According to r2SCAN+SOC, Ca2N2F [C2/c] (remark: The undoped crystal's own electrons and holes change the coefficient by 10 μV/K or more up to 10²¹ per cm³ at 300 K, up to 10²¹ at 600 K and up to 10²¹ at 900 K, and the second set's often at heavier doping and lower temperature too. Those values, of which some even have their sign reversed, hang on the overlap, and on giving electrons and holes the same relaxation time. r2SCAN can close a real gap. HSE06 gives these bands no gap) has a undoped Seebeck coefficient with scattering by density of states (300 K) of 5 μV/K, a undoped Seebeck coefficient with scattering by density of states (600 K) of 8 μV/K and a undoped Seebeck coefficient with scattering by density of states (900 K) of 9 μV/K.
At the HSE level, the H_i defect in non-crystalline zirconium-silicon-oxygen (16.7 at.% Zr, 16.7 at.% Si and 66.7 at.% O) (mean over sites) (remark: this method failed its lab check; a learned potential made the glass; only 3 of 6 sites gave a value) shows an effective correlation energy U (charge 0) of -1.31 eV.